Q: What does r²SCAN give for monoclinic BeSiN₂ (beryllium silicon nitride) (#9)?
A: The volume of the conventional unit cell is 149.0 Å³ and the number of formula units Z is 4.

Q: What does r²SCAN give for trigonal Ca₅MgPb₃ (#156)?
A: The volume of the unit cell is 312.7 Å³ and the number of atoms in the cell is 9.

Task: estimate the r²SCAN result for MgPtAl2 (Cmcm).
Answer: volume of the unit cell (Z = 4) 274.7 Å³

Q: What does PBEsol give for tetragonal Hf₂TaC₃ (#139)?
A: The volume of the conventional unit cell (12 atoms) is 141.1 Å³ and the volume per atom is 11.76 Å³.